Calculated properties

Crystal & Symmetry & Method & Result \\
\hline
Pd23AuSb12Te12 & R3 & r2SCAN meta-GGA & volume of the conventional unit cell (hexagonal axes, 144 atoms) 3080 Å³ \\
Cs₂N₄O₁₄U & No. 14 & r2SCAN+rVV10 & conventional cell volume 631.7 Å³; number of formula units Z 2; volume per atom 15.04 Å³ \\
Pt₃SSe₉Sn₂ & No. 8 & HSE06+D3 & cell volume V 694.7 Å³; number of atoms in the cell 30 \\
Mo₃ReS₇Se & No. 156 & HSE06+D3(BJ) & unit cell volume (Z = 1) 202.7 Å³ \\
F₁₂HfWZr₂ & No. 166 & DFT-LDA & cell volume V (hexagonal axes) 788.4 Å³; number of formula units Z 3 \\
CuGaI4 & I-4 & DFT (PBEsol) & cell volume 425.4 Å³; number of formula units Z 2 \\
BaO₆PbTi₂ & No. 225 & PET-OMAD-S+D3(BJ) (machine-learned potential) & unit cell volume 482.2 Å³; number of formula units Z 4; volume per atom 12.06 Å³ \\
InGa2Sb3 & P3m1 & r2SCAN meta-GGA & unit-cell volume (Z = 1) 184.5 Å³ \\
AlCuS₂ & No. 156 & HSE06 hybrid DFT & cell volume V (4 atoms) 66.33 Å³ \\
AlGaIrNi & No. 216 & r2SCAN-L & unit cell volume 209.5 Å³; number of atoms in the cell 16 \\
BrI₂PbRb & No. 47 & DFT-LDA & cell volume (5 atoms) 203.0 Å³ \\
Br₆Fr₂Th & No. 225 & r2SCAN+rVV10 & unit-cell volume 1402 Å³; number of formula units Z 4 \\
AlNbV & No. 74 & r2SCAN meta-GGA & volume of the conventional unit cell 186.7 Å³; number of formula units Z 4 \\
Ca2MgAg4Al3 & P-4m2 & r2SCAN meta-GGA & unit cell volume (10 atoms) 213.6 Å³ \\
GeI₆Sr₂ & No. 166 & optPBE-vdW & unit-cell volume (hexagonal axes) 1186 Å³; number of atoms in the cell 27 \\
SrSiP & P4/nmm & DFT (PBEsol) & cell volume V 146.5 Å³; number of atoms in the cell 6 \\